r2SCAN+U predicts that colquiriite-type LiCaNiF6 (at a temperature of 300 K) has a κL of 3.5 W m⁻¹ K⁻¹, a κL (isotopically pure) of 3.5 W m⁻¹ K⁻¹, a κ_lat (grain size 100 nm) of 2.9 W m⁻¹ K⁻¹, a lattice thermal diffusivity of 1.2 mm²/s, a volumetric heat capacity at constant volume of 2.88 MJ/(m³ K) and an anharmonic phonon linewidth as a percentage of phonon frequency (weighted by heat capacity) of 4.8.
SevenNet-0 (machine-learned potential) gives cubic Pt3Al a V/N of 15 Å³/atom.
r2SCAN+U predicts that CoGaCrO4 [P4122] (at 300 K) has a phonon frequency below which 50% of the heat is carried for a grain size of 100 nm of 97 cm-1 and a phonon frequency below which 90% of the heat is carried for a grain size of 100 nm of 210 cm-1.
r2SCAN+U predicts that La3CuO6 [P2/m, monoclinic] has an elongation of the equilibrium crystal habit of 1.01, a Wulff shape flatness of 1.26, a proportion of the equilibrium particle surface occupied by the dominant facet type of 54 %, a weighted surface energy of the Wulff shape of 0.90 J/m2, a formation energy E_f of 5 nm NPs of -2.912 eV atom⁻¹ and a Wulff shape sphericity Ψ of 0.88.
HSE06 predicts that NaCaGeBr5 [C2/c, monoclinic] has a computed minimum direct energy gap of 4.12 eV and a computed Eg^SOC of 4.00 eV.
r²SCAN predicts that CaMg4Si2 [P42/mnm, tetragonal] has a lightness in the CIE L*a*b* color space of 81, an a* (CIELAB colour) of 0.00, a CIELAB yellow-blue coordinate b* of 2 and a C* value in CIELAB color space of 2.
r²SCAN predicts that Mg2Rh3Bi [P-3m1, trigonal] has a nearest-neighbour bond length d(Mg–Rh) of 2.66 angstrom and a nearest-neighbour bond length d(Rh–Bi) of 2.75 angstrom.
r2SCAN+rVV10 gives InGaSe3 [P61, hexagonal] a V/N of 27 Å³/atom.